DFT results

| Formula | Space group | Functional | Remark | Result |
|---|---|---|---|---|
| Y7Rh3 | P63mc | r2SCAN | - | cell volume 520.4 Å³; number of formula units Z 2; volume per atom 26.02 Å³ |
| F6Li2Sn | P312, no. 149 | MACE-MPA-0 (machine-learned potential) | - | cell volume 110.2 Å³; number of atoms in the cell 9; volume per atom 12.24 Å³ |
| NbP | I41md, no. 109 | MACE-MPA-0 (machine-learned potential) | - | cell volume 124.3 Å³; number of formula units Z 4 |
| Fe3O8PbSe | Fdd2, no. 43 | PBE+U | - | cell volume 1412 Å³; number of formula units Z 8 |
| Cd2Te3Zn | I-4m2, no. 119 | PET-OMAD-S+D3(BJ) (machine-learned potential) | - | cell volume (12 atoms) 370.4 Å³ |
| Hg4SSeTe2 | P4/mmm, no. 123 | r2SCAN+rVV10 | - | cell volume 199.5 Å³; number of atoms in the cell 8 |
| Ge3HMg5 | I4/mcm, no. 140 | PBE | - | cell volume 645.3 Å³; number of atoms in the cell 36 |
| HgTe | P3221 | PET-MAD-S 1.6 (machine-learned potential) | - | cell volume 199.8 Å³; number of atoms in the cell 6; volume per atom 33.31 Å³ |
| La6BiSbO6 | Cm | r2SCAN | - | cell volume 625.0 Å³; number of atoms in the cell 28; volume per atom 22.32 Å³ |
| Co7Ge6Ti4 | Im-3m, no. 229 | r2SCAN | - | cell volume (Z = 2) 437.4 Å³; volume per atom 12.86 Å³ |
| CaLa2Se4 | P4/mmm | r2SCAN+rVV10 | - | cell volume (Z = 1) 216.5 Å³; volume per atom 30.93 Å³ |
| Ca3IrO6 | Fm-3m, no. 225 | PBEsol | doubtful | cell volume (Z = 4) 533.6 Å³ |
| B6Mo2V3 | Cmmm, no. 65 | r2SCAN | - | cell volume 200.9 Å³; number of formula units Z 2; volume per atom 9.130 Å³ |
| Cl3Y | Pmmn, no. 59 | rev-vdW-DF2 | - | cell volume 214.7 Å³; number of formula units Z 2 |
| BaGa2InNaP4 | P-42m, no. 111 | PBE | - | cell volume 247.9 Å³; number of formula units Z 1; volume per atom 27.54 Å³ |
| AlAsIn3P3 | Cm, no. 8 | SevenNet-l3i5 (machine-learned potential) | - | cell volume (16 atoms) 410.5 Å³ |
| SbZr2 | I4/mmm, no. 139 | r2SCAN | - | cell volume (12 atoms) 272.3 Å³ |
| Hg2MgS4Zn | R3m, no. 160 | PBEsol | - | cell volume (hexagonal axes) 552.4 Å³; number of formula units Z 3 |
| chalcopyrite AgGaS2 | I-42d, no. 122 | LDA | - | cell volume (Z = 4) 327.6 Å³ |
| AsIn3Sb2 | C2221, no. 20 | PBE | - | cell volume 817.9 Å³; number of atoms in the cell 24; volume per atom 34.08 Å³ |
| CdGe3S4 | R-3m | r2SCAN+rVV10 | - | cell volume (hexagonal axes) 1048 Å³; number of formula units Z 6 |
| Hf5CN4 | I4/m | PBE | - | cell volume (20 atoms) 237.9 Å³ |
| BBeTa | P63/mmc, no. 194 | r2SCAN | - | cell volume (Z = 2) 59.22 Å³; volume per atom 9.870 Å³ |
| stannite Cu2HgSe4Sn | I-42m, no. 121 | HISS | - | cell volume (Z = 2) 392.7 Å³ |
| Be3HgS2Te2 | P3m1, no. 156 | SevenNet-l3i5 (machine-learned potential) | doubtful: it relaxed to a cell whose proportions differ from the given one's by over 8% | cell volume (Z = 1) 204.3 Å³ |
| Heusler Ru2SiTi | - | PET-OMAD-S (machine-learned potential) | - | cell volume (Z = 4) 208.9 Å³ |
| MnO6TaW | P42nm, no. 102 | r2SCAN+U | - | cell volume 210.1 Å³; number of formula units Z 2; volume per atom 11.67 Å³ |
| Bi4LaPd15 | P4/mmm, no. 123 | r2SCAN | - | cell volume 350.2 Å³; number of atoms in the cell 20 |
| CoRu3 | Pmm2, no. 25 | PET-OMat-S (machine-learned potential) | - | cell volume (4 atoms) 52.07 Å³ |
| AsCa3Sb | Pnma, no. 62 | r2SCAN | - | cell volume (Z = 4) 591.0 Å³; volume per atom 29.55 Å³ |
| ordered Cd0.75Zn0.25O | Pmn21, no. 31 | r2SCAN | - | cell volume 240.3 Å³; number of atoms in the cell 16 |
| AgMgSe4Zn2 | P1, no. 1 | PBEsol | - | cell volume 383.4 Å³; number of formula units Z 2; volume per atom 23.96 Å³ |